Sc2Cu2Ag (P4/mbm, #127) was studied in r2SCAN meta-GGA, where its mean Bader charge on scandium atoms equals 1.56 e, its mean Bader charge on copper atoms equals -1.14 e and its mean Bader charge on silver atoms equals -0.84 e.

Within r2SCAN meta-GGA, Rb2LiYF6 (Fm-3m) is found to have a mean Bader charge on rubidium atoms of 0.90 e, a mean Bader charge on lithium atoms of 0.93 e, a mean Bader charge on yttrium atoms of 2.34 e and a mean Bader charge on fluorine atoms of -0.84 e.

Within r2SCAN meta-GGA, Ba6Ag5Zn (Cmmm, #65) is found to have a mean Bader charge on barium atoms of 1.12 e, a mean Bader charge on silver atoms of -1.13 e and a mean Bader charge on zinc atoms of -1.07 e.

Pb2VO(AsO4)2 (P2_1/c, #14) was studied in r2SCAN+U, where its mean Bader charge on lead atoms equals 1.53 e, its mean Bader charge on vanadium atoms equals 2.22 e, its mean Bader charge on arsenic atoms equals 2.81 e and its mean Bader charge on oxygen atoms equals -1.21 e.